First-principles data

r2SCAN meta-GGA run on monoclinic Ga2 La2 Y1 (C2/m, monoclinic) finished: nearest-neighbour spacing d(Ga–Ga) = 2.62 Å, minimum yttrium–gallium bond distance d_min = 2.98 Å, minimum lanthanum–gallium bond distance d_min = 3.11 Å
r2SCAN meta-GGA run on tetragonal Al8 Mg1 (I4/mmm, tetragonal) finished: nearest-neighbour spacing d(Al–Al) = 2.81 Å, minimum magnesium–aluminum bond distance d_min = 2.88 Å
r2SCAN meta-GGA run on tetragonal In2 Nb1 (P4/mmm, tetragonal) finished: nearest-neighbour spacing d(In–In) = 2.85 Å, nearest-neighbour spacing d(Nb–Nb) = 3.00 Å
r2SCAN meta-GGA run on rhombohedral Co2 Fe7 Zr3 (R-3m, rhombohedral) finished: minimum iron–cobalt bond distance d_min = 2.44 Å, nearest-neighbour spacing d(Fe–Fe) = 2.46 Å, minimum zirconium–cobalt bond distance d_min = 2.85 Å, minimum zirconium–iron bond distance d_min = 2.85 Å
r2SCAN meta-GGA run on monoclinic Ag2 F6 Ga1 K1 (P21/c, monoclinic) finished: minimum gallium–fluorine bond distance d_min = 1.88 Å, minimum silver–fluorine bond distance d_min = 2.39 Å, minimum potassium–fluorine bond distance d_min = 2.50 Å
r2SCAN+U run on monoclinic F11 Mn1 Na1 Zr2 (C2/m, monoclinic) finished: minimum zirconium–fluorine bond distance d_min = 1.96 Å, minimum manganese–fluorine bond distance d_min = 2.11 Å, minimum sodium–fluorine bond distance d_min = 2.21 Å
r2SCAN+rVV10 run on YMnInTe3 (P21/m) finished: minimum manganese–tellurium bond distance d_min = 2.70 Å, minimum yttrium–tellurium bond distance d_min = 3.05 Å, minimum indium–tellurium bond distance d_min = 3.29 Å
r2SCAN meta-GGA run on tetragonal Li1 Na2 P1 S4 (I-42m, tetragonal) finished: minimum phosphorus–sulfur bond distance d_min = 2.06 Å, minimum lithium–sulfur bond distance d_min = 2.54 Å, minimum sodium–sulfur bond distance d_min = 2.92 Å
r2SCAN meta-GGA run on Mg2Cu4Ga3 (Cmce) finished: minimum copper–gallium bond distance d_min = 2.44 Å, minimum magnesium–copper bond distance d_min = 2.78 Å
r2SCAN meta-GGA run on Ba2NdCu3O6 (P4/mmm) finished: minimum copper–oxygen bond distance d_min = 1.80 Å, minimum neodymium–oxygen bond distance d_min = 2.48 Å, minimum barium–oxygen bond distance d_min = 2.79 Å
r2SCAN meta-GGA run on SbF3 (P212121) finished: minimum antimony–fluorine bond distance d_min = 1.95 Å
r2SCAN meta-GGA run on triclinic Mn1 O6 Sc1 Tl2 (P1, triclinic) finished: minimum manganese–oxygen bond distance d_min = 1.90 Å, minimum scandium–oxygen bond distance d_min = 2.06 Å, minimum thallium–oxygen bond distance d_min = 2.13 Å
r2SCAN+U run on orthorhombic MnSO4 (manganese sulfate) (Pnma, orthorhombic) finished: minimum sulfur–oxygen bond distance d_min = 1.47 Å, minimum manganese–oxygen bond distance d_min = 2.09 Å
r2SCAN+rVV10 run on monoclinic Au1 Br1 Te2 (Cm, monoclinic) finished: minimum gold–tellurium bond distance d_min = 2.69 Å, minimum tellurium–bromine bond distance d_min = 2.95 Å
r2SCAN meta-GGA run on GdBi2O4F (P4/mmm) finished: minimum bismuth–oxygen bond distance d_min = 2.22 Å, minimum gadolinium–oxygen bond distance d_min = 2.39 Å, minimum bismuth–fluorine bond distance d_min = 3.22 Å
r2SCAN meta-GGA run on tetragonal Mg1 Se4 Y2 (I-42d, tetragonal) finished: minimum magnesium–selenium bond distance d_min = 2.61 Å, minimum yttrium–selenium bond distance d_min = 2.83 Å
r2SCAN meta-GGA run on tetragonal Ca1 Mg8 Pd4 (I4/mmm, tetragonal) finished: minimum magnesium–palladium bond distance d_min = 2.75 Å, minimum calcium–magnesium bond distance d_min = 3.14 Å
r2SCAN+U run on triclinic Fe1 Mn3 O24 P6 Sn2 (P1, triclinic) finished: minimum phosphorus–oxygen bond distance d_min = 1.49 Å, minimum iron–oxygen bond distance d_min = 1.90 Å, minimum manganese–oxygen bond distance d_min = 1.90 Å, minimum tin–oxygen bond distance d_min = 2.06 Å
r2SCAN+U run on monoclinic NaFeCmWO6 (P21, monoclinic) finished: minimum tungsten–oxygen bond distance d_min = 1.81 Å, minimum iron–oxygen bond distance d_min = 2.05 Å, minimum sodium–oxygen bond distance d_min = 2.32 Å, shortest Cm–O bond length = 2.33 Å
r2SCAN meta-GGA run on orthorhombic Nb1 Ru6 Y5 (Immm, orthorhombic) finished: minimum niobium–ruthenium bond distance d_min = 2.73 Å, minimum yttrium–ruthenium bond distance d_min = 2.83 Å
r2SCAN meta-GGA run on Tm2H4S (R-3m) finished: minimum thulium–hydrogen bond distance d_min = 2.11 Å, minimum thulium–sulfur bond distance d_min = 2.79 Å
r2SCAN meta-GGA run on tetragonal Au2 Cu1 Zn1 (I4/mmm, tetragonal) finished: minimum gold–zinc bond distance d_min = 2.69 Å, minimum copper–gold bond distance d_min = 2.69 Å
r2SCAN+rVV10 run on rhombohedral ordered Ga0.8Al0.2Sb (R3m, rhombohedral) finished: minimum gallium–antimony bond distance d_min = 2.64 Å, minimum aluminum–antimony bond distance d_min = 2.65 Å
r2SCAN meta-GGA run on monoclinic Li2 Mg1 S4 U1 (P2/m, monoclinic) finished: minimum magnesium–sulfur bond distance d_min = 2.63 Å, minimum uranium–sulfur bond distance d_min = 2.64 Å, minimum lithium–sulfur bond distance d_min = 2.65 Å
r2SCAN meta-GGA run on cubic Mg1 Pd1 Rh1 Sn1 (F-43m, cubic) finished: minimum magnesium–rhodium bond distance d_min = 2.76 Å, minimum palladium–tin bond distance d_min = 2.76 Å, minimum rhodium–tin bond distance d_min = 2.76 Å
r2SCAN+rVV10 run on orthorhombic HgO2 (mercury peroxide) (Pbca, orthorhombic) finished: nearest-neighbour spacing d(O–O) = 1.47 Å, minimum mercury–oxygen bond distance d_min = 2.09 Å
r2SCAN+rVV10 run on trigonal Br6 Ir1 Pb1 Rb1 (P-31c, trigonal) finished: minimum iridium–bromine bond distance d_min = 2.50 Å, minimum lead–bromine bond distance d_min = 3.04 Å, minimum rubidium–bromine bond distance d_min = 3.33 Å
r2SCAN meta-GGA run on orthorhombic Al1 Cu1 Ru1 Zn1 (Pmmm, orthorhombic) finished: minimum copper–zinc bond distance d_min = 2.54 Å, minimum ruthenium–aluminum bond distance d_min = 2.54 Å
r2SCAN meta-GGA run on tetragonal Al1 Ca2 Pt4 Si3 (P-4m2, tetragonal) finished: minimum platinum–silicon bond distance d_min = 2.38 Å, minimum platinum–aluminum bond distance d_min = 2.49 Å, minimum calcium–platinum bond distance d_min = 3.16 Å
r2SCAN+rVV10 run on trigonal Br3 Cl1 I3 Nb3 Se1 (P3m1, trigonal) finished: minimum niobium–selenium bond distance d_min = 2.51 Å, minimum niobium–bromine bond distance d_min = 2.57 Å, minimum niobium–chlorine bond distance d_min = 2.81 Å, minimum niobium–iodine bond distance d_min = 2.87 Å
r2SCAN meta-GGA run on monoclinic ordered Hf0.5Zr0.5Au3 (C2/m, monoclinic) finished: minimum hafnium–gold bond distance d_min = 2.88 Å, nearest-neighbour spacing d(Au–Au) = 2.89 Å, minimum zirconium–gold bond distance d_min = 2.90 Å
r2SCAN+rVV10 run on monoclinic Se4 Sn1 Sr2 (P21/c, monoclinic) finished: minimum tin–selenium bond distance d_min = 2.50 Å, minimum strontium–selenium bond distance d_min = 3.10 Å